Simulation summary

crystal	symmetry	method	result
zinc-blende ZnSe	F-43m	DFT (PBE)	unit cell volume (8 atoms) 189.1 Å³; volume per atom 23.63 Å³
hcp In	-	HSE06 hybrid DFT	unit cell volume (2 atoms) 53.85 Å³